CdCsP3O9 (space group Pnma), antisite Cs on the Cd sublattice (Cs_Cd) by r2SCAN with HSE06 band edges (remark: further charges may be stable) => zero phonon line (electron capture at charge 0) 4.57 eV, relaxation energy (electron capture at charge 0) 1.53 eV, mean phonon energy (electron capture at charge 0) 80 meV, classical barrier to nonradiative capture (electron capture at charge 0) 1.51 eV, emission peak if radiative (electron capture at charge 0) 3.04 eV, emission width at 300 K (electron capture at charge 0) 0.86 eV
Cd4BeSe5 (space group I-4), Cd vacancy by r2SCAN+rVV10 with HSE06 band edges (remark: further charges may be stable) => zero phonon line (electron capture at charge -1) 0.98 eV, relaxation energy (electron capture at charge -1) 0.52 eV, mean phonon energy (electron capture at charge -1) 26 meV, lower bound on the Huang Rhys factor (electron capture at charge -1) 20.3, classical barrier to nonradiative capture (electron capture at charge -1) 0.10 eV, emission peak if radiative (electron capture at charge -1) 0.46 eV
Ca3MgO4 (space group Cmmm), N on O's site, site 4h at 0.26 0 0.5 by r2SCAN with HSE06 band edges (remark: further charges may be stable) => zero phonon line (electron capture at charge 0) 3.16 eV
ScSbTe3 (space group Pnma), antisite Te on the Sb sublattice (Te_Sb) by r2SCAN+rVV10 with HSE06 band edges => zero phonon line (electron capture at charge +1) 0.62 eV, relaxation energy (electron capture at charge +1) 0.32 eV, mean phonon energy (electron capture at charge +1) 10 meV, lower bound on the Huang Rhys factor (electron capture at charge +1) 33.2, classical barrier to nonradiative capture (electron capture at charge +1) 0.07 eV
Sr2NF (space group Fd-3m), F on N's site by r2SCAN with HSE06 band edges (remark: further charges may be stable) => zero phonon line (hole capture at charge 0) 1.64 eV, relaxation energy (hole capture at charge 0) 0.47 eV, mean phonon energy (hole capture at charge 0) 35 meV, lower bound on the Huang Rhys factor (hole capture at charge 0) 13.5, classical barrier to nonradiative capture (hole capture at charge 0) 0.73 eV, emission peak if radiative (hole capture at charge 0) 1.17 eV
In6TeO12 (space group R-3), antisite Te on the In sublattice (Te_In) by r2SCAN with HSE06 band edges (remark: further charges may be stable) => zero phonon line (hole capture at charge +1) 1.77 eV, relaxation energy (hole capture at charge +1) 0.81 eV, mean phonon energy (hole capture at charge +1) 60 meV, lower bound on the Huang Rhys factor (hole capture at charge +1) 13.4, classical barrier to nonradiative capture (hole capture at charge +1) 0.29 eV, emission peak if radiative (hole capture at charge +1) 0.96 eV
ScSbSe3 (space group P2_1/m), antisite Se on the Sb sublattice (Se_Sb) by r2SCAN+rVV10 with HSE06 band edges => zero phonon line (electron capture at charge -1) 0.75 eV
Ti7LiCs3O16 (space group P1), N at the O position (N_O), Wyckoff position 1a (0.45, 0.33, 0.58) by r2SCAN with HSE06 band edges (remark: further charges may be stable) => zero phonon line (electron capture at charge 0) 2.96 eV, relaxation energy (electron capture at charge 0) 1.22 eV, mean phonon energy (electron capture at charge 0) 64 meV, lower bound on the Huang Rhys factor (electron capture at charge 0) 19.1, classical barrier to nonradiative capture (electron capture at charge 0) 0.62 eV, emission peak if radiative (electron capture at charge 0) 1.74 eV
Ca5Si2O8(CO3) (space group P21/c), interstitial Si by r2SCAN with HSE06 band edges (remark: further charges may be stable) => zero phonon line (hole capture at charge 0) 3.63 eV, relaxation energy (hole capture at charge 0) 1.77 eV, emission peak if radiative (hole capture at charge 0) 1.86 eV, emission width at 300 K (hole capture at charge 0) 0.86 eV
CdGeAsP (space group Cc), O at the P position (O_P) by r2SCAN with HSE06 band edges => zero phonon line (hole capture at charge 0) 0.52 eV, relaxation energy (hole capture at charge 0) 0.40 eV, mean phonon energy (hole capture at charge 0) 16 meV, lower bound on the Huang Rhys factor (hole capture at charge 0) 24.6, classical barrier to nonradiative capture (hole capture at charge 0) 0.01 eV
BaSb2O6 (space group P-31m), interstitial Sb (Sb_i) by r2SCAN with HSE06 band edges (remark: further charges may be stable) => zero phonon line (hole capture at charge +2) 3.00 eV, relaxation energy (hole capture at charge +2) 1.20 eV, mean phonon energy (hole capture at charge +2) 47 meV, lower bound on the Huang Rhys factor (hole capture at charge +2) 25.7, classical barrier to nonradiative capture (hole capture at charge +2) 0.67 eV, emission peak if radiative (hole capture at charge +2) 1.79 eV
ordered Mg0.5Cd0.5GeAs2 (space group I-4), Ge vacancy (V_Ge), Wyckoff position 2d (0, 0.5, 0.75) by r2SCAN+rVV10 with HSE06 band edges (remark: further charges may be stable) => zero phonon line (electron capture at charge +2) 0.83 eV, relaxation energy (electron capture at charge +2) 0.45 eV, mean phonon energy (electron capture at charge +2) 15 meV, lower bound on the Huang Rhys factor (electron capture at charge +2) 29.7, classical barrier to nonradiative capture (electron capture at charge +2) 0.08 eV, emission peak if radiative (electron capture at charge +2) 0.39 eV
AgMoO6P (space group P2_1/c), Sr at the Ag position (Sr_Ag), 4e Wyckoff site, (x, y, z) = (0.08, 0.21, 0.13) by r2SCAN with HSE06 band edges (remark: further charges may be stable) => zero phonon line (hole capture at charge 0) 2.43 eV, relaxation energy (hole capture at charge 0) 0.68 eV, mean phonon energy (hole capture at charge 0) 86 meV, classical barrier to nonradiative capture (hole capture at charge 0) 1.12 eV, emission peak if radiative (hole capture at charge 0) 1.75 eV, emission width at 300 K (hole capture at charge 0) 0.59 eV
Ba2TiO4 (space group P21/c), interstitial Ti by DFT-HSE06 => zero phonon line (electron capture at charge +4) 3.51 eV, relaxation energy (electron capture at charge +4) 1.10 eV, mean phonon energy (electron capture at charge +4) 70 meV, lower bound on the Huang Rhys factor (electron capture at charge +4) 15.7, classical barrier to nonradiative capture (electron capture at charge +4) 1.32 eV, emission peak if radiative (electron capture at charge +4) 2.41 eV
Mg2TiO4 (space group P4122), Mg on Ti's site by r2SCAN with HSE06 band edges (remark: further charges may be stable) => zero phonon line (electron capture at charge -1) 3.07 eV, relaxation energy (electron capture at charge -1) 1.11 eV, mean phonon energy (electron capture at charge -1) 62 meV, lower bound on the Huang Rhys factor (electron capture at charge -1) 17.9, classical barrier to nonradiative capture (electron capture at charge -1) 0.87 eV, emission peak if radiative (electron capture at charge -1) 1.96 eV
ordered CdTe0.25Se0.25S0.5 (space group I-42m), Te vacancy (V_Te) by r2SCAN+rVV10 with HSE06 band edges (remark: further charges may be stable) => zero phonon line (electron capture at charge +1) 1.07 eV, relaxation energy (electron capture at charge +1) 0.75 eV, mean phonon energy (electron capture at charge +1) 13 meV, lower bound on the Huang Rhys factor (electron capture at charge +1) 56.3, classical barrier to nonradiative capture (electron capture at charge +1) 0.04 eV
CaSc2TiO6 (space group R3), Sc on Ca's site by r2SCAN with HSE06 band edges (remark: further charges may be stable; Its formation energy is below zero at every Fermi level, so either the crystal takes up this defect in bulk, or a competing phase that would limit it isn't listed) => zero phonon line (hole capture at charge 0) 4.10 eV, relaxation energy (hole capture at charge 0) 0.94 eV, mean phonon energy (hole capture at charge 0) 71 meV, lower bound on the Huang Rhys factor (hole capture at charge 0) 13.3, classical barrier to nonradiative capture (hole capture at charge 0) 2.65 eV, emission peak if radiative (hole capture at charge 0) 3.16 eV
příbramite (CuSbSe2) (space group Pnma), Te on Sb's site by r2SCAN+rVV10 with HSE06 band edges => zero phonon line (hole capture at charge 0) 0.65 eV, relaxation energy (hole capture at charge 0) 0.33 eV, mean phonon energy (hole capture at charge 0) 12 meV, lower bound on the Huang Rhys factor (hole capture at charge 0) 26.9, classical barrier to nonradiative capture (hole capture at charge 0) 0.08 eV, emission peak if radiative (hole capture at charge 0) 0.33 eV
Ca8SrAs6 (space group R-3), O at the As position (O_As) by r2SCAN+rVV10 with HSE06 band edges => zero phonon line (hole capture at charge 0) 1.44 eV, relaxation energy (hole capture at charge 0) 0.60 eV, mean phonon energy (hole capture at charge 0) 28 meV, lower bound on the Huang Rhys factor (hole capture at charge 0) 21.4, classical barrier to nonradiative capture (hole capture at charge 0) 0.29 eV, emission peak if radiative (hole capture at charge 0) 0.84 eV
TiSrO3 (space group P4mm), antisite Ti on the Sr sublattice (Ti_Sr) by r2SCAN with HSE06 band edges (remark: further charges may be stable; By its imaginary polar vibration the perfect crystal would distort at 0 K, and these numbers are for the undistorted form) => zero phonon line (hole capture at charge +1) 2.60 eV, relaxation energy (hole capture at charge +1) 0.76 eV, emission peak if radiative (hole capture at charge +1) 1.84 eV, emission width at 300 K (hole capture at charge +1) 0.57 eV